| compound | space group | system | method | calculated energy band gap [eV] |
|---|---|---|---|---|
| Rb2KNaH4 | Cmcm, #63 | - | HSE06 | 3.80 |
| C6H10CdCl4N2 | P21/c, #14 | - | HSE06 | 4.92 |
| Hf4PtS6Se4 | P3m1, #156 | - | HSEsol | 0.96 |
| PbGe2Te3 | Cm | +1% biaxial strain in the (001) plane | HSE06 | 0.85 |
| SrPbO2 | P4/mmm, #123 | - | WC | 0.21 |
| Pb2CuPaS5 | Cmc21, #36 | - | HSE06 | 1.72 |
| InRe3N6 | P6322, #182 | - | HSE06 | 1.08 |
| Na2CdPuS4 | P2/m | - | HSE06 | 1.58 |